Computed values

1. FeNi₁₂Rh₅ (Cmmm): DFT (r2SCAN) hull distance 24 meV atom⁻¹, cohesive energy 4.88 eV atom⁻¹, electronic DOS g(EF) 0.88 per eV per atom, unrenormalised electronic heat capacity coefficient 37.3 mJ/(mol K²), calculated density 10.05 g/cm3
2. IrSb₃ (Im-3): DFT (r2SCAN) phonon contribution to the entropy (T = 50 K) 14.4 J/(mol K), phonon contribution to the entropy (T = 100 K) 49.6 J/(mol K), phonon contribution to the entropy (T = 200 K) 105.6 J/(mol K), phonon contribution to the entropy (T = 298 K) 142.8 J/(mol K), phonon contribution to the entropy (T = 600 K) 210.8 J/(mol K), phonon contribution to the entropy (T = 1000 K) 261.6 J/(mol K)